First-principles data

| Compound | Symmetry | lab value | Theory | Remark | Result |
|---|---|---|---|---|---|
| rhombohedral Tl<sub>2</sub>BaSe<sub>2</sub> | R-3m, no. 166 | - | DFT (r2SCAN) | - | shear modulus 12 GPa; E 30 GPa |
| tetragonal Y<sub>5</sub>Pt<sub>2</sub>In | I4/mcm, no. 140 | - | DFT (r2SCAN) | - | indium site moment 0.03 μB |
| tetragonal Y<sub>2</sub>ZrIn | P4/mmm, no. 123 | - | DFT (r2SCAN) | - | unscreened Drude plasma frequency ħω_p 2.26 eV; smallest principal Drude plasma energy ħω_p 2.03 eV; lowest plasmon energy 13.27 eV; LSPR quality factor −ε′/ε″ (λ = 633 nm) 0.24; absorptance averaged over the solar spectrum in the opaque limit 44 %; luminous transmittance T<sub>lum</sub> for a 10 nm thin film 29 % |
| monoclinic AgAuIn<sub>3</sub> | P2/m, no. 10 | - | N12 | doubtful: it includes the strain energy of another functional's geometry | formation enthalpy 0.0 eV per atom |
| sodalite-type ZnO | - | ZnO (phase not stated): electron mass 0.24 m_e (single crystal, bare mass, magnetic field perpendicular to c, cyclotron resonance) | DFT (r2SCAN) | - | CBM effective mass 0.27 mₑ |
| tetragonal Sc<sub>2</sub>RhZn | P4/mmm, no. 123 | - | hybrid DFT (HSE06) | - | formation enthalpy -0.8 eV per atom |
| orthorhombic Ca<sub>3</sub>AlP<sub>3</sub> | Cmce, no. 64 | - | DFT (r2SCAN) | - | vibrational Helmholtz free energy at 50 K 40 meV atom⁻¹; vibrational Helmholtz free energy at 100 K 38 meV atom⁻¹; vibrational Helmholtz free energy at 200 K 23 meV atom⁻¹; vibrational Helmholtz free energy at 298 K -1 meV atom⁻¹; vibrational Helmholtz free energy at 600 K -117 meV atom⁻¹; vibrational Helmholtz free energy at 1000 K -330 meV atom⁻¹ |
| crystalline Ta<sub>3</sub>ZrN<sub>4</sub> on an a-Al<sub>2</sub>O<sub>3</sub> substrate, with 4.5 interfacial O atoms per nm² | - | - | r2SCAN with HSE06 band edges | a learned potential made the glass; doubtful | Schottky barrier Φ<sub>p</sub> 3.77 eV |
| B2 PdLi | - | - | DFT-LDA | without LO-TO splitting | highest Γ-point phonon frequency 410 cm-1 |
| cubic Ru<sub>5</sub>Co<sub>3</sub> | Im-3m, no. 229 | - | AM05 | - | density of states within about 0.2 eV of the Fermi energy 1.863 states/eV per atom; near-E<sub>F</sub> spin polarization -34.11 %; maximum local spin moment 1.140 μB |
| hexagonal ThMgHg | P-62m, no. 189 | - | DFT (r2SCAN) | - | CIELAB lightness L* 85; colour parameter a* 1; color parameter b* 5; metric chroma C*<sub>ab</sub> 6 |
| orthorhombic ordered CaGa<sub>1.5</sub>Al<sub>0.5</sub> | Fmmm, no. 69 | - | DFT (r2SCAN) | - | nearest-neighbour Ga–Ga distance 2.46 Å; d<sub>NN</sub>(Ga–Al) 2.49 Å; d<sub>NN</sub>(Ca–Ga) 3.27 Å; d<sub>NN</sub>(Ca–Al) 3.30 Å |